Simulation summary

Within r2SCAN meta-GGA, SnRh6GdB2 (Fm-3m) is found to have a density of 10.63 g/cc, an E_coh of 5.81 eV atom⁻¹ and a DOS at E_F of 0.58 per eV per atom.
Within r2SCAN meta-GGA, TiNa2GeO5 (Ima2) is found to have a computed E_g of 2.62 eV.
Within r2SCAN meta-GGA, TiScC2 (P63/mmc) is found to have a density of 4.27 g/cc, an E_compound − E_competing phases of 55 meV atom⁻¹, an E_coh of 6.72 eV atom⁻¹ and a DOS at E_F of 0.32 per eV per atom.
Within r²SCAN+U, Fe2MnLiO4 (P-1) is found to have a density of 5.08 g/cc and an E_compound − E_competing phases of 33 meV atom⁻¹.